Simulation summary

formula  space group  theory  result
AlPtLi2  F-43m  PET-OMAD-S (machine-learned potential)  G_VRH 37.82 GPa; Young's modulus (Voigt–Reuss–Hill average) 99.04 GPa; single-crystal elastic constant C11 111.9 GPa; single-crystal elastic constant C12 73.92 GPa; single-crystal elastic constant C44 59.78 GPa; Hill-averaged Poisson ratio 0.309
dreyerite (bismuth vanadate)  -  DFT (r2SCAN)  Fröhlich electron–LO-phonon coupling constant α for the conduction band 4.69; electron Fröhlich polaron binding energy E_pol 238.7 meV; mean longitudinal optical phonon energy ħω_LO 49 meV; high-frequency dielectric constant ε∞ used in the polaron model 5.34
Al4O11As2  P-1  DFT-PBE  volume 10.3 A^3/atom
TiHf2C3  P-3m1  DFT-PBEsol  basal-plane resistivity scaling figure of merit (ρ0λ) 26.51 10⁻¹⁶ Ω m²; ρ0λ along c 22.82 10⁻¹⁶ Ω m²; Hill-averaged Poisson ratio 0.204; polycrystalline longitudinal sound velocity 6.840 km s⁻¹; transverse sound velocity vt of the polycrystalline aggregate 4.170 km s⁻¹; Debye temperature from elastic constants 608.0 K